| crystal | symmetry | system | functional | remark | result |
|---|---|---|---|---|---|
| RbTl₂VI₆ | R3, rhombohedral | - | r2SCAN+SOC | - | spin magnetisation 0.05 T |
| Ca4Ti4O11 | Pm | - | r2SCAN+U | - | elastic constant (C44) 63.7 GPa; elastic constant (C55) 67.4 GPa; elastic constant (C66) 61.8 GPa; elastic constant (C15) 6.9 GPa; elastic constant (C25) -14.3 GPa; elastic constant (C35) -7.3 GPa |
| Sr₃AlP₃ | Pnma, orthorhombic | at 600 kelvin | r2SCAN+rVV10 | - | median speed (heat carriers along the best direction) 1.6 km/s; median lifetime (heat carriers along the best direction) 3.4 ps |
| CuZn₂AlS₄ | I4̄2m, tetragonal | Li-for-Zn substitution | r2SCAN with HSE06 band edges | further charges may be stable | emission width at 300 K (electron capture at charge 0) 0.25 eV |
| CaCrO₄·H₂O | Pbca, orthorhombic | - | PBE0 | - | net magnetic moment 0.00 μB/atom |
| BaHgS₂ | Pmc2₁, orthorhombic | - | r2SCAN meta-GGA | - | powder d 13.1 pm/V; largest d with pump and harmonic polarised alike 21.5 pm/V; Miller ratio 0.098 pm/V |
| BaWF₈ | Cmcm, orthorhombic | - | r2SCAN meta-GGA | - | density 5.71 g/cm³; energy above competing phases -19 meV/atom; cohesive energy 5.00 eV/atom |
| LaRuIrAsP | C222₁, orthorhombic | - | GGA-PBEsol | - | volume 18.1 Å³/atom |
| ThPtPb | F4̄3m, cubic | - | HSE06 hybrid DFT | - | theoretical band gap 0.51 eV |
| BeHgS₂(112̄0) | R3m, rhombohedral | 3.7 Å slab | MS-PBEl | - | theoretical band gap 2.77 eV |
| Y₂IrO₅ | P2₁2₁2₁, orthorhombic | - | r2SCAN meta-GGA | - | net magnetic moment 0.12 μB/atom |
| K2NiF4-type Rb₂MgF₄(100) | I4/mmm, tetragonal | Rb₂MgF₄ termination above Rb₂MgF₄ | r2SCAN meta-GGA | - | surface energy 0.46 J/m2 |